## wurtzite GaP
GGA-PBEsol results
volume of the unit cell: 80.39 Å³
number of formula units Z: 2
volume per atom: 20.10 Å³

## Cu$_2$IrRh (R$\bar{3}$m)
r2SCAN meta-GGA results
volume of the unit cell (hexagonal axes, Z = 6): 311.0 Å³
volume per atom: 12.96 Å³

## MgAsP (Pna21)
PET-OMAD-S (machine-learned potential) results
volume of the unit cell: 299.7 Å³
number of atoms in the cell: 12

## AlWO$_4$ (Cmmm)
vdW-DF2 results
volume of the unit cell (12 atoms): 128.2 Å³